Computed values

Calculations on AlTi$_{2}$C MAX phase with PET-MAD-S 1.6 (machine-learned potential) yield a cell volume (Z = 2) of 111.1 Å³.
Calculations on InPS$_{4}$ (I$\bar{4}$, no. 82) with LDA yield a cell volume of 271.0 Å³ and a number of atoms in the cell of 12.
With GGA-PBEsol, we obtain for AlInAsSb (Pm, no. 6) a cell volume of 228.4 Å³, a number of formula units Z of 2 and a volume per atom of 28.56 Å³.
With r2SCANh, we obtain for zircon-type calcium chromate a cell volume (Z = 4) of 324.7 Å³.
With vdW-DF-cx, we obtain for BGSe (Pc, no. 7) a cell volume of 624.2 Å³, a number of formula units Z of 2 and a volume per atom of 26.01 Å³.
Calculations on Al$_{2}$Ga$_{2}$NP$_{3}$ (P3m1, no. 156) with MS-B86bl yield a cell volume of 144.3 Å³, a number of formula units Z of 1 and a volume per atom of 18.03 Å³.
With non-SCC DFTB (tight binding), we obtain for silica (I4$_{1}$/amd, no. 141) a cell volume of 98.16 Å³, a number of formula units Z of 4 and a volume per atom of 8.180 Å³.
With MACE-MPA-0 (machine-learned potential), we obtain for hafnium oxide (P3$_{1}$21, no. 152) a cell volume (9 atoms) of 227.4 Å³.
Calculations on MgPbSSe (Cm, no. 8) with GGA-PBEsol yield a cell volume of 367.8 Å³ and a number of formula units Z of 4.
Calculations on Co$_{2}$LuCaGe$_{2}$ (C2/m, no. 12) with PET-OMat-S (machine-learned potential) yield a cell volume (Z = 2) of 219.6 Å³ and a volume per atom of 18.30 Å³.
With r²SCAN, we obtain for Zr$_{4}$Sr$_{3}$N$_{7}$ (P2$_{1}$/m, no. 11) a cell volume of 399.3 Å³ and a number of atoms in the cell of 28.
With HSE, we obtain for Ni3Si (Pm-3m) a cell volume (4 atoms) of 41.47 Å³ and a volume per atom of 10.37 Å³.
Calculations on Cu2GeO3 (Cc) with GGA-PBEsol yield a cell volume of 293.4 Å³, a number of formula units Z of 4 and a volume per atom of 12.22 Å³.
Calculations on ZrLa$_{3}$Rb$_{3}$Se$_{8}$ (R$\bar{3}$m, no. 166) with r2SCAN+rVV10 yield a cell volume (hexagonal axes) of 1543 Å³, a number of atoms in the cell of 45 and a volume per atom of 34.30 Å³.
With PBE+D3(BJ), we obtain for SbAsP$_{2}$ (P1, no. 1) a cell volume (4 atoms) of 85.31 Å³.
Calculations on KTaO3 (Pm-3m) with LDA yield a cell volume (Z = 1) of 61.53 Å³.
Calculations on Pd$_{2}$SrBaAs$_{2}$ (P$\bar{3}$m1, no. 164) with r²SCAN yield a cell volume of 149.7 Å³ and a number of formula units Z of 1.
Calculations on PdGe$_{2}$ (Cmce, no. 64) with GGA-PBEsol yield a cell volume (Z = 8) of 410.2 Å³.
Calculations on Ba$_{2}$Sb$_{2}$O$_{5}$ (P2$_{1}$/c, no. 14) with r²SCAN yield a cell volume of 324.5 Å³ and a number of formula units Z of 2.
Calculations on Co$_{3}$Pt$_{2}$Fe$_{4}$Mn (Pm, no. 6) with GGA-PBE yield a cell volume (10 atoms) of 126.7 Å³.
With PET-OMAD-S (machine-learned potential), we obtain for Cd$_{2}$Zr (I4/mmm, no. 139) a cell volume of 121.7 Å³ and a number of formula units Z of 2.
Calculations on TiHfB$_{2}$ (Pmc2$_{1}$, no. 26) with GGA-PBEsol yield a cell volume of 92.89 Å³, a number of formula units Z of 2 and a volume per atom of 11.61 Å³.
With GGA-PBEsol, we obtain for Zn$_{6}$Ni$_{5}$Co (Cmmm, no. 65) (remark: doubtful: it relaxed to a cell whose proportions differ from the given one's by over 8%) a cell volume (Z = 2) of 275.0 Å³.
With rVV10, we obtain for VTi$_{3}$S$_{6}$Se$_{2}$ (P3m1, no. 156) a cell volume (Z = 1) of 240.1 Å³.
With HSE, we obtain for chromium(II) orthosilicate (Fddd, no. 70) a cell volume of 623.8 Å³ and a number of atoms in the cell of 56.
With HSE, we obtain for TiTaCu2 (P-6m2) a cell volume (Z = 1) of 60.42 Å³ and a volume per atom of 15.11 Å³.
With r²SCAN, we obtain for W$_{2}$K$_{3}$O$_{7}$ (I4/mmm, no. 139) a cell volume of 327.1 Å³ and a number of atoms in the cell of 24.
Calculations on Ag3BiS3 (R3c) with r2SCAN+D4 yield a cell volume (hexagonal axes, 42 atoms) of 930.3 Å³.
With rigid-ion Morse (force field), we obtain for Zr2TiSnO8 (Pmma) a cell volume of 289.4 Å³ and a number of atoms in the cell of 24.
With GGA-PBEsol, we obtain for MnNa$_{2}$N$_{2}$ (Ibam, no. 72) a cell volume of 252.0 Å³, a number of formula units Z of 4 and a volume per atom of 12.60 Å³.
With GGA-PBE, we obtain for Al$_{2}$GaP$_{3}$ (P3m1, no. 156) a cell volume (6 atoms) of 125.2 Å³ and a volume per atom of 20.86 Å³.
With r²SCAN, we obtain for Y$_{4}$GeCBi (Cmcm, no. 63) a cell volume (Z = 4) of 706.7 Å³.